Computed values

Formula & Space group & Functional & Net magnetic moment [μB/formula unit] \\
\hline
Sr2CaZnGaAsO4 & P4/nmm & r2SCAN & 0.00 \\